r2SCAN+DMFT at 600 K with a fixed double counting, paramagnetic gives hexagonal MnFe<sub>6</sub>Ni (P-6m2, No. 187) (double counting: fixed, bands: r2scan, kelvin: 600) a PM-state E<sub>gap</sub> (DMFT) of 0.0 eV, a maximum single-axis long-lived local moment of the paramagnetic phase from DMFT of 1.66 Bohr magnetons and a largest DMFT instantaneous local moment m<sub>inst</sub> along the spin quantisation axis of 2.66 Bohr magnetons.

r2SCAN+DMFT at 600 K with a fixed double counting, paramagnetic gives rhombohedral Ta<sub>4</sub>Nb<sub>2</sub>Fe<sub>7</sub>H<sub>3</sub> (R32, No. 155) (double counting: fixed, bands: r2scan, kelvin: 600) a PM-state E<sub>gap</sub> (DMFT) of 0.0 eV and a maximum single-axis long-lived local moment of the paramagnetic phase from DMFT of 0.89 Bohr magnetons.

r2SCAN+DMFT at 600 K with a fixed double counting, paramagnetic predicts that TiV2C2 (Immm) has a PM-state E<sub>gap</sub> (DMFT) of 0.0 eV, an effective mass enhancement from dynamical mean-field theory of 1.18, a DMFT local moment μ<sub>loc</sub> (instantaneous) of 1.736 Bohr magnetons and a long-lived local magnetic moment (DMFT) of 0.07 Bohr magnetons.

PBEsol+DMFT at 600 K with a fixed double counting, paramagnetic predicts that tetragonal MnRh<sub>4</sub> (I4/m, No. 87) has a PM-state E<sub>gap</sub> (DMFT) of 0.0 eV, a largest DMFT instantaneous local moment m<sub>inst</sub> along the spin quantisation axis of 3.70 Bohr magnetons and a maximum single-axis long-lived local moment of the paramagnetic phase from DMFT of 3.50 Bohr magnetons.

r2SCAN+DMFT at 600 K with a fixed double counting, paramagnetic gives orthorhombic ZrV<sub>3</sub>C (Pnma, No. 62) a PM-state E<sub>gap</sub> (DMFT) of 0.0 eV, an effective mass enhancement from dynamical mean-field theory of 1.18, a largest DMFT instantaneous local moment m<sub>inst</sub> along the spin quantisation axis of 1.81 Bohr magnetons and a maximum single-axis long-lived local moment of the paramagnetic phase from DMFT of 0.18 Bohr magnetons.

r2SCAN+DMFT at 600 K with a fixed double counting, paramagnetic gives tetragonal BaCo<sub>2</sub>Ge<sub>2</sub> (I4/mmm, No. 139) (double counting: fixed, kelvin: 600) a PM-state E<sub>gap</sub> (DMFT) of 0.0 eV and an effective mass enhancement from dynamical mean-field theory of 1.35.

PBEsol+DMFT at 600 K with a fixed double counting, paramagnetic predicts that cubic Cr<sub>3</sub>Pt (Pm-3n, No. 223) (double counting: fixed, bands: pbesol, kelvin: 600) has a PM-state E<sub>gap</sub> (DMFT) of 0.0 eV, an effective mass enhancement from dynamical mean-field theory of 2.99, a Sommerfeld coefficient γ per formula unit from DMFT of 47.6 mJ/(mol K²), a long-lived local magnetic moment (DMFT) of 1.57 Bohr magnetons and a DMFT local moment μ<sub>loc</sub> (instantaneous) of 2.6 Bohr magnetons.

r2SCAN+DMFT at 600 K with a fixed double counting, paramagnetic predicts that tetragonal CaMn<sub>2</sub>Ge<sub>2</sub> (I4/mmm, No. 139) has a PM-state E<sub>gap</sub> (DMFT) of 0.0 eV, a largest DMFT instantaneous local moment m<sub>inst</sub> along the spin quantisation axis of 3.34 Bohr magnetons and a maximum single-axis long-lived local moment of the paramagnetic phase from DMFT of 3.05 Bohr magnetons.

PBEsol+DMFT at 600 K with a fixed double counting, paramagnetic predicts that orthorhombic Fe<sub>2</sub>GaAl (Pmmm, No. 47) has a PM-state E<sub>gap</sub> (DMFT) of 0.0 eV, an effective mass enhancement from dynamical mean-field theory of 4.08, a Sommerfeld coefficient γ per formula unit from DMFT of 76.8 mJ/(mol K²), a largest DMFT instantaneous local moment m<sub>inst</sub> along the spin quantisation axis of 2.15 Bohr magnetons and a maximum single-axis long-lived local moment of the paramagnetic phase from DMFT of 1.54 Bohr magnetons.

PBEsol+DMFT at 600 K with a fixed double counting, paramagnetic predicts that L10 FeNi has a PM-state E<sub>gap</sub> (DMFT) of 0.0 eV, a largest DMFT instantaneous local moment m<sub>inst</sub> along the spin quantisation axis of 2.56 Bohr magnetons and a long-lived local magnetic moment (DMFT) of 2.19 Bohr magnetons.

r2SCAN+DMFT at 600 K with a fixed double counting, paramagnetic gives Sc5Co (Cmcm) (double counting: fixed, bands: r2scan, kelvin: 600) a PM-state E<sub>gap</sub> (DMFT) of 0.0 eV, an effective mass enhancement from dynamical mean-field theory of 1.04, a Sommerfeld coefficient γ per formula unit from DMFT of 18.1 mJ/(mol K²), a long-lived local magnetic moment (DMFT) of 0.14 Bohr magnetons and a DMFT local moment μ<sub>loc</sub> (instantaneous) of 1.384 Bohr magnetons.

PBEsol+DMFT at 600 K with a fixed double counting, paramagnetic predicts that tetragonal Mg<sub>3</sub>CrRu<sub>2</sub> (I-4m2, No. 119) (double counting: fixed, bands: pbesol, kelvin: 600) has a PM-state E<sub>gap</sub> (DMFT) of 0.0 eV, an effective mass enhancement from dynamical mean-field theory of 1.50, a Sommerfeld coefficient γ per formula unit from DMFT of 21.4 mJ/(mol K²), a maximum single-axis long-lived local moment of the paramagnetic phase from DMFT of 1.10 Bohr magnetons and a largest DMFT instantaneous local moment m<sub>inst</sub> along the spin quantisation axis of 2.33 Bohr magnetons.

PBEsol+DMFT at 600 K with a fixed double counting, paramagnetic predicts that hexagonal Zr<sub>6</sub>MnBi<sub>2</sub> (P-62m, No. 189) (double counting: fixed, bands: pbesol, kelvin: 600) has a PM-state E<sub>gap</sub> (DMFT) of 0.0 eV, an effective mass enhancement from dynamical mean-field theory of 1.36, a Sommerfeld coefficient γ per formula unit from DMFT of 38.9 mJ/(mol K²), a maximum single-axis long-lived local moment of the paramagnetic phase from DMFT of 1.19 Bohr magnetons and a largest DMFT instantaneous local moment m<sub>inst</sub> along the spin quantisation axis of 2.34 Bohr magnetons.

r2SCAN+DMFT at 600 K with a fixed double counting, paramagnetic gives cubic Fe<sub>21</sub>Al<sub>2</sub>B<sub>6</sub> (Fm-3m, No. 225) (double counting: fixed, kelvin: 600) a PM-state E<sub>gap</sub> (DMFT) of 0.0 eV.

r2SCAN+DMFT at 600 K with a fixed double counting, paramagnetic predicts that orthorhombic La<sub>2</sub>Co<sub>4</sub>Cu<sub>5</sub>Ag (Pmmm, No. 47) (double counting: fixed, bands: r2scan, kelvin: 600) has a PM-state E<sub>gap</sub> (DMFT) of 0.0 eV.

PBEsol+DMFT at 600 K with a fixed double counting, paramagnetic predicts that kappa-phase Zr<sub>9</sub>Mo<sub>4</sub>Ni has a PM-state E<sub>gap</sub> (DMFT) of 0.0 eV, an effective mass enhancement from dynamical mean-field theory of 1.04, a Sommerfeld coefficient γ per formula unit from DMFT of 28.8 mJ/(mol K²), a DMFT local moment μ<sub>loc</sub> (instantaneous) of 1.779 Bohr magnetons and a long-lived local magnetic moment (DMFT) of 0.07 Bohr magnetons.

r2SCAN+DMFT at 600 K with a fixed double counting, paramagnetic gives cubic Y<sub>3</sub>VPd<sub>12</sub> (Im-3m, No. 229) (double counting: fixed, bands: r2scan, kelvin: 600) a PM-state E<sub>gap</sub> (DMFT) of 0.0 eV, a maximum single-axis long-lived local moment of the paramagnetic phase from DMFT of 0.75 Bohr magnetons and a largest DMFT instantaneous local moment m<sub>inst</sub> along the spin quantisation axis of 2.15 Bohr magnetons.

PBEsol+DMFT at 600 K with a fixed double counting, paramagnetic predicts that rhombohedral Hf<sub>2</sub>TiNi<sub>9</sub> (R-3m, No. 166) (double counting: fixed, bands: pbesol, kelvin: 600) has a PM-state E<sub>gap</sub> (DMFT) of 0.0 eV, an effective mass enhancement from dynamical mean-field theory of 1.25, a Sommerfeld coefficient γ per formula unit from DMFT of 12.3 mJ/(mol K²), a maximum single-axis long-lived local moment of the paramagnetic phase from DMFT of 0.05 Bohr magnetons and a largest DMFT instantaneous local moment m<sub>inst</sub> along the spin quantisation axis of 1.61 Bohr magnetons.

PBEsol+DMFT at 600 K with a fixed double counting, paramagnetic gives monoclinic Ca<sub>2</sub>Fe<sub>2</sub>As<sub>3</sub>P (Pm, No. 6) (double counting: fixed, bands: pbesol, kelvin: 600) a PM-state E<sub>gap</sub> (DMFT) of 0.0 eV, an effective mass enhancement from dynamical mean-field theory of 1.97, a Sommerfeld coefficient γ per formula unit from DMFT of 21.4 mJ/(mol K²), a maximum single-axis long-lived local moment of the paramagnetic phase from DMFT of 0.88 Bohr magnetons and a largest DMFT instantaneous local moment m<sub>inst</sub> along the spin quantisation axis of 2.02 Bohr magnetons.

PBEsol+DMFT at 300 K with a fixed double counting, paramagnetic predicts that cubic CoNi<sub>2</sub>Zn (Fm-3m, No. 225) (double counting: fixed, kelvin: 300) has a PM-state E<sub>gap</sub> (DMFT) of 0.0 eV, a maximum single-axis long-lived local moment of the paramagnetic phase from DMFT of 1.70 Bohr magnetons and a largest DMFT instantaneous local moment m<sub>inst</sub> along the spin quantisation axis of 1.88 Bohr magnetons.

PBEsol+DMFT at 600 K with a fixed double counting, paramagnetic gives NiSi2 (Fm-3m) a PM-state E<sub>gap</sub> (DMFT) of 0.0 eV, an effective mass enhancement from dynamical mean-field theory of 1.08, a Sommerfeld coefficient γ per formula unit from DMFT of 2.1 mJ/(mol K²), a largest DMFT instantaneous local moment m<sub>inst</sub> along the spin quantisation axis of 0.98 Bohr magnetons and a maximum single-axis long-lived local moment of the paramagnetic phase from DMFT of 0.02 Bohr magnetons.

PBEsol+DMFT at 600 K with a fixed double counting, paramagnetic gives Zr2Nb2C3 (R-3m) (double counting: fixed, bands: pbesol, kelvin: 600) a PM-state E<sub>gap</sub> (DMFT) of 0.0 eV, an effective mass enhancement from dynamical mean-field theory of 1.04, a Sommerfeld coefficient γ per formula unit from DMFT of 4.5 mJ/(mol K²), a maximum single-axis long-lived local moment of the paramagnetic phase from DMFT of 0.08 Bohr magnetons and a largest DMFT instantaneous local moment m<sub>inst</sub> along the spin quantisation axis of 1.66 Bohr magnetons.

r2SCAN+DMFT at 600 K with a fixed double counting, paramagnetic gives trigonal Cr<sub>3</sub>Al<sub>2</sub>Ge (P-3m1, No. 164) (double counting: fixed, bands: r2scan, kelvin: 600) a PM-state E<sub>gap</sub> (DMFT) of 0.0 eV, a long-lived local magnetic moment (DMFT) of 2.70 Bohr magnetons and a DMFT local moment μ<sub>loc</sub> (instantaneous) of 3.14 Bohr magnetons.

PBEsol+DMFT at 600 K with a fixed double counting, paramagnetic predicts that hexagonal Nb<sub>2</sub>FeC (P6<sub>3</sub>/mmc, No. 194) (double counting: fixed, bands: pbesol, kelvin: 600) has a PM-state E<sub>gap</sub> (DMFT) of 0.0 eV, an effective mass enhancement from dynamical mean-field theory of 1.74, a Sommerfeld coefficient γ per formula unit from DMFT of 16.2 mJ/(mol K²), a maximum single-axis long-lived local moment of the paramagnetic phase from DMFT of 0.86 Bohr magnetons and a largest DMFT instantaneous local moment m<sub>inst</sub> along the spin quantisation axis of 1.99 Bohr magnetons.

r2SCAN+DMFT at 600 K with a fixed double counting, paramagnetic predicts that Mn2PdB (Cmcm) (double counting: fixed, bands: r2scan, kelvin: 600) has a PM-state E<sub>gap</sub> (DMFT) of 0.0 eV, a long-lived local magnetic moment (DMFT) of 2.59 Bohr magnetons and a largest DMFT instantaneous local moment m<sub>inst</sub> along the spin quantisation axis of 3.07 Bohr magnetons.

PBEsol+DMFT at 600 K with a fixed double counting, paramagnetic gives trigonal Ni<sub>2</sub>Cu (P-3m1, No. 164) (double counting: fixed, kelvin: 600) a PM-state E<sub>gap</sub> (DMFT) of 0.0 eV, an effective mass enhancement from dynamical mean-field theory of 1.90, a Sommerfeld coefficient γ per formula unit from DMFT of 36.1 mJ/(mol K²), a maximum single-axis long-lived local moment of the paramagnetic phase from DMFT of 0.30 Bohr magnetons and a largest DMFT instantaneous local moment m<sub>inst</sub> along the spin quantisation axis of 1.02 Bohr magnetons.

r2SCAN+DMFT at 600 K with a fixed double counting, paramagnetic predicts that gamma′-Fe<sub>4</sub>N (double counting: fixed, bands: r2scan, kelvin: 600) has a PM-state E<sub>gap</sub> (DMFT) of 0.0 eV, a maximum single-axis long-lived local moment of the paramagnetic phase from DMFT of 2.64 Bohr magnetons and a largest DMFT instantaneous local moment m<sub>inst</sub> along the spin quantisation axis of 2.85 Bohr magnetons.

r2SCAN+DMFT at 600 K with a fixed double counting, paramagnetic predicts that orthorhombic GdNiSi<sub>2</sub> (Cmcm, No. 63) has a PM-state E<sub>gap</sub> (DMFT) of 0.0 eV, an effective mass enhancement from dynamical mean-field theory of 1.05, a Sommerfeld coefficient γ per formula unit from DMFT of 3.8 mJ/(mol K²), a largest DMFT instantaneous local moment m<sub>inst</sub> along the spin quantisation axis of 0.95 Bohr magnetons and a maximum single-axis long-lived local moment of the paramagnetic phase from DMFT of 0.02 Bohr magnetons.

r2SCAN+DMFT at 600 K with a fixed double counting, paramagnetic gives orthorhombic Hf<sub>2</sub>NbAl (Cmcm, No. 63) a PM-state E<sub>gap</sub> (DMFT) of 0.0 eV, an effective mass enhancement from dynamical mean-field theory of 1.05, a Sommerfeld coefficient γ per formula unit from DMFT of 6.3 mJ/(mol K²), a largest DMFT instantaneous local moment m<sub>inst</sub> along the spin quantisation axis of 1.71 Bohr magnetons and a maximum single-axis long-lived local moment of the paramagnetic phase from DMFT of 0.13 Bohr magnetons.

r2SCAN+DMFT at 600 K with a fixed double counting, paramagnetic predicts that Pd3Pb (Pm-3m) (double counting: fixed, bands: r2scan, kelvin: 600) has a PM-state E<sub>gap</sub> (DMFT) of 0.0 eV, an effective mass enhancement from dynamical mean-field theory of 1.00, a maximum single-axis long-lived local moment of the paramagnetic phase from DMFT of 0.00 Bohr magnetons and a largest DMFT instantaneous local moment m<sub>inst</sub> along the spin quantisation axis of 0.64 Bohr magnetons.

As measured, Co2Si (Pnma) has a band gap of 0 eV (metallic, no gap). PBEsol+DMFT at 600 K with a fixed double counting, paramagnetic predicts that Co2Si (I4/mcm) (double counting: fixed, bands: pbesol, kelvin: 600) has a PM-state E<sub>gap</sub> (DMFT) of 0.0 eV, an effective mass enhancement from dynamical mean-field theory of 1.90, a Sommerfeld coefficient γ per formula unit from DMFT of 27.0 mJ/(mol K²), a maximum single-axis long-lived local moment of the paramagnetic phase from DMFT of 0.39 Bohr magnetons and a largest DMFT instantaneous local moment m<sub>inst</sub> along the spin quantisation axis of 1.42 Bohr magnetons.

PBEsol+DMFT at 600 K with a fixed double counting, paramagnetic gives rhombohedral NbV<sub>2</sub>C<sub>2</sub> (R-3m, No. 166) a PM-state E<sub>gap</sub> (DMFT) of 0.0 eV, an effective mass enhancement from dynamical mean-field theory of 1.21, a Sommerfeld coefficient γ per formula unit from DMFT of 7.6 mJ/(mol K²), a largest DMFT instantaneous local moment m<sub>inst</sub> along the spin quantisation axis of 1.77 Bohr magnetons and a maximum single-axis long-lived local moment of the paramagnetic phase from DMFT of 0.12 Bohr magnetons.